First-principles data

1. monoclinic HfMo4 (C2/m, No. 12): r2SCAN D(EF) 0.54 per eV per atom
2. rhombohedral RbCuIn2Br8 (R-3, No. 148): r²SCAN+rVV10 conduction-band density-of-states effective mass 0.39 m0, effective density of states for electrons at room temperature 6.1e+18 cm^-3, energy separation to the next conduction band 0.61 eV, effective mass (holes) 17 m0, mh* (DOS) 17 m0, Nv at room temperature 1.8e+21 cm^-3
3. YLu5WO12 (P1): PBEsol formation energy per atom -3.38 eV per atom
4. trigonal PtAu3H (P3m1, No. 156): r2SCAN density 17.84 g cm⁻³, density of states at the Fermi level 0.255 per eV per atom